First-principles data

Task: estimate the r2SCAN result for MnNi5 (Cmmm) (remark: metallic, and in good metals electrons carry most of the heat).
Answer: electronic thermal conductivity at room temperature from the Wiedemann–Franz law (PBEsol) 120 W/m-K, Pugh's ductility index (B/G) 1.96, longitudinal wave speed c$_L$ 6.13 km s⁻¹, transverse elastic wave velocity v$_t$ 3.38 km s⁻¹, v$_m$ 3.76 km s⁻¹, θ$_D$ 504 K and amorphous limit of the lattice thermal conductivity 1.5 W/m-K

Q: What does PBEsol give for B$_5$Al$_3$P$_5$As$_3$ (P3m1)?
A: The softest optical mode frequency at q = 0 (negative if unstable) is 43.95 1/cm.

Q: What does PBEsol give for ordered Cd$_{0.25}$Hg$_{0.75}$BiAs (P3m1)?
A: The c$_{33}$ is 49.87 GPa, the c$_{44}$ is 18.80 GPa, the Γ-point frequency of the computational cell's topmost phonon branch is 158.8 1/cm, the mixing enthalpy with respect to P3m1 HgBiAs and P3m1 CdBiAs is 1.135 meV/atom, the Hill-averaged Poisson ratio is 0.326 and the longitudinal wave velocity of the polycrystalline aggregate is 2.534 km s⁻¹.

Task: estimate the HSE06, on the structure from r2SCAN+U result for SrV$_{10}$O$_{15}$ (Cmce).
Answer: optical dielectric constant 7.02

Task: estimate the r2SCAN+rVV10 result for Cs2AgPuI6 (C2/m).
Answer: μ$_{0M}$ 0.14 T

Task: estimate the r2SCAN result for HgP$_2$ (Pna2$_1$).
Answer: d$_{max}$ from P to its first coordination shell 2.564 Å

Q: What does r2SCAN give for Fe$_4$Co$_3$ (R$\bar{3}$m)?
A: The plasma frequency is 6.68 eV, the Fermi velocity v$_F$ (rms) is 6.51 ×10⁵ m/s, the figure of merit ρ$_{0λ}$ is 9.12 ×10⁻¹⁶ Ω m², the ω$_p$,min is 6.53 eV, the maximum plasma frequency is 6.75 eV and the resistivity × MFP along the best axis is 8.63 ×10⁻¹⁶ Ω m².

Task: estimate the r2SCAN+rVV10 result for La$_3$P (Pnma).
Answer: La 5d PDOS at E$_F$ (states/eV/La atom) 0.81, La 4f PDOS at E$_F$ (states/eV/La atom) 0.085 and P 3p PDOS at E$_F$ (states/eV/P atom) 0.087

Task: estimate the r2SCAN result for Zr$_2$TiAg$_2$ (Cmmm).
Answer: bare Drude plasma energy 3.17 eV, minimum principal-axis bare plasma energy ħω_p,min 2.98 eV, first (lowest) plasmon energy 12.49 eV, plasmonic figure of merit −ε′/ε″ at 633 nm 0.04, total solar absorptance of an opaque surface 37 % and T$_{vis}$ of a 10 nm film 16 %

Q: What does r2SCAN+rVV10 give for Mn2TaS6 (C2/m)?
A: The layer thickness z$_{max}$ − z$_{min}$ from atomic coordinates is 3.21 Å, the single-layer strain on separation from the parent crystal is 0.0 %, the interlayer distance in the bulk crystal is 5.87 Å and the shortest distance between atoms in adjacent layers is 3.48 Å.

Task: estimate the HSEsol result for Zr$_4$VIrGa$_2$ (I4/mmm) (remark: doubtful: it includes the strain energy of another functional's geometry).
Answer: mixing enthalpy with respect to I4/mmm Zr$_5$IrGa$_2$ and I4/mmm V$_5$IrGa$_2$ -91.70 meV/atom

Q: What does r2SCAN give for AgCdVO$_4$ (Pnma)?
A: The energy spacing of the two uppermost valence bands is 0.00 eV.

Task: estimate the r2SCAN result for Nb$_3$V$_4$W$_2$ (P$\bar{3}$m1).
Answer: shortest V–W distance 2.63 Å and shortest Nb–V distance 2.66 Å

Q: What does r2SCAN give for ordered HfGe$_{0.5}$Si$_{0.5}$ (P2$_1$/m)?
A: The L* value is 76, the CIELAB a* (+ red, − green) is 2, the CIELAB yellow-blue coordinate b* is 5 and the CIELAB chroma C* is 6.

Task: estimate the PBEsol result for SrCF (C2/m) (-4.5% biaxial strain in the (001) plane).
Answer: electron effective mass 0.86 m_0

Task: estimate the HSE06 + SOC result for Ca3ZnON2 (P4/mmm).
Answer: intrinsic a-axis conductivity normalised by the relaxation time τ at 900 K 0.0018 ×10¹⁸ per Ω m s and undoped electrical conductivity over relaxation time along the c axis at 900 K 0.00020 ×10¹⁸ per Ω m s

Q: What does r2SCAN give for CaBi$_2$RhO$_6$ (P2$_1$/c)?
A: The electric field gradient V$_{zz}$ at Ca is -3.67 ×10²¹ V/m², the quadrupole asymmetry parameter for calcium is 0.49, the magnitude of e²qQ/h at the Ca site is 3.62 MHz, the maximum calcium nuclear quadrupole resonance (NQR) frequency is 0.756 MHz, the electric field gradient V$_{zz}$ at Bi is -20.7 ×10²¹ V/m² and the quadrupole asymmetry parameter for bismuth is 0.92.

Q: What does r2SCAN give for Ti$_6$Sn$_2$O (P$\bar{3}$m1) (remark: metallic, and in good metals electrons carry most of the heat)?
A: The Pugh's ductility index (B/G) is 4.42, the longitudinal wave speed c$_L$ is 5.26 km s⁻¹, the transverse elastic wave velocity v$_t$ is 2.19 km s⁻¹, the v$_m$ is 2.48 km s⁻¹, the θ$_D$ is 293 K and the amorphous limit of the lattice thermal conductivity is 0.84 W/m-K.

Q: What does HISS give for AuCu$_3$ (P6$_3$/mmc)?
A: The N(E) within ~0.4 eV of E$_F$ is 0.237 states/eV per atom.

Q: What does r2SCAN + SOC give for BiIn$_2$Te$_4$ (P4/nnc) (remark: The undoped crystal's own electrons and holes change the coefficient by 10 μV/K or more up to 10¹⁸ per cm³ at 900 K, and the second set's often at heavier doping and lower temperature too. Those values hang on the gap, and on giving electrons and holes the same relaxation time. r2SCAN usually makes a gap too narrow. HSE06 gives these bands a gap of 1.17 eV)?
A: The Seebeck coefficient S (undoped, DOS scattering, 600 K) is 798 μV/K and the Seebeck coefficient S (undoped, DOS scattering, 900 K) is 515 μV/K.

Q: What does PBEsol give for MgHg3S4 (P3m1)?
A: The softest optical mode frequency at q = 0 (negative if unstable) is 22.31 1/cm.

Task: estimate the r2SCAN+rVV10 result for Ga$_2$AsP(001) [zincblende (100)] on a copper(I) chloride (100) substrate, fit 2.
Answer: shortest interfacial contact distance 2.16 Å

Q: What does r2SCAN+U give for Li2Mn3Si2O8 (P1)?
A: The modulus of elasticity in shear is 29 GPa and the Young's modulus E is 77 GPa.

Task: estimate the r2SCAN+rVV10 result for Ba$_2$ZnSnS$_5$ (Cmc2$_1$).
Answer: mean vibrational wavenumber of the Ba sublattice 91 1/cm, mean vibrational wavenumber of the Zn sublattice 143 1/cm, mean vibrational wavenumber of the Sn sublattice 127 1/cm and mean vibrational wavenumber of the S sublattice 221 1/cm